Computed values

Within r2SCAN meta-GGA, Sc6SbTe2 in #62 is found to have a formation energy per atom of -0.92 eV per atom.
Ir2CrScSb2 in #31 was studied in r2SCAN meta-GGA, where its formation energy per atom equals -0.62 eV per atom.
TiSr2SiO6 in #33 (NSP calculation) was studied in r2SCAN meta-GGA, where its formation energy per atom equals -3.28 eV per atom.
Within DFT (PBEsol), NbAg3S3Se in #160 is found to have a formation energy per atom of -0.46 eV per atom.
Within r2SCAN meta-GGA, Sc4GeN2S in #187 is found to have a formation energy per atom of -1.77 eV per atom.
Ti2ZrSe4 in #12 was studied in r2SCAN meta-GGA, where its formation energy per atom equals -1.40 eV per atom.
Within MACE-MPA-0 (machine-learned potential), Cd3Mg3S4Te2 in #156 is found to have a formation energy per atom of -0.84 eV per atom.
Within r2SCAN meta-GGA, PdRu3 in #187 is found to have a formation energy per atom of 0.06 eV per atom.
AgCuNp2O8 in P-1 was studied in r2SCAN meta-GGA, where its formation energy per atom equals -2.11 eV per atom.
Within r2SCAN meta-GGA, delafossite CuLaO2 is found to have a formation energy per atom of -2.50 eV per atom.
Within r2SCAN meta-GGA, SrPF in #63 is found to have a formation energy per atom of -2.57 eV per atom.
Hf3TaS2Te3Se3 in Pm was studied in rVV10, where its formation energy per atom equals -1.02 eV per atom.
HfCrAgS4 in #10 was studied in r2SCAN meta-GGA, where its formation energy per atom equals -1.17 eV per atom.
Within r2SCAN+rVV10, Cd2Ge2Sb3P in #5 is found to have a formation energy per atom of -0.01 eV per atom.
Ba2SOCl2 in C2 was studied in PBEsol+D3 (remark: doubtful: it includes the strain energy of another functional's geometry), where its formation energy per atom equals -2.24 eV per atom.
C10H10AgN3O5 in #2 was studied in r2SCAN+rVV10, where its formation energy per atom equals -0.22 eV per atom.